DFT results

1. SiW$_{2}$AlC$_{2}$ [P6$_{3}$/mmc]: SevenNet-l3i5 (machine-learned potential) unit-cell volume 142.1 Å³, number of formula units Z 2
2. TiIrSi$_{2}$ [Pmc2$_{1}$]: PBEsol unit cell volume (8 atoms) 111.3 Å³, volume per atom 13.91 Å³
3. Ta3TeI7 [P63mc]: r²SCAN+D3(BJ) volume of the conventional unit cell (Z = 2) 707.5 Å³
4. SbNbC$_{2}$ [P6$_{3}$mc]: LDA (remark: doubtful: it relaxed to a cell whose proportions differ from the given one's by over 8%) cell volume V 139.0 Å³, number of formula units Z 2, volume per atom 17.37 Å³
5. AlTi$_{3}$N$_{4}$ [Pm-3m]: r2SCAN conventional cell volume 74.16 Å³, number of atoms in the cell 8
6. AlIn [R-3m]: PBE unit-cell volume (hexagonal axes) 133.6 Å³, number of formula units Z 3
7. LaAl2SiSn [P3m1]: N12 cell volume 115.3 Å³, number of formula units Z 1, volume per atom 23.05 Å³
8. Mg$_{6}$IrAl$_{2}$ [P-62m]: r2SCAN cell volume V (Z = 1) 171.8 Å³
9. hexagonal close-packed Ru: LDA volume of the conventional unit cell 26.18 Å³, number of atoms in the cell 2
10. Hf$_{3}$TaPd$_{2}$ [P4mm]: PET-OMat-S (machine-learned potential) volume of the conventional unit cell (Z = 1) 114.5 Å³
11. Sr$_{3}$NiBi$_{2}$O$_{9}$ [P-3m1]: PBEsol conventional cell volume 204.5 Å³, number of atoms in the cell 15
12. beta-TeO$_{3}$: HSE12 cell volume (hexagonal axes, 24 atoms) 274.1 Å³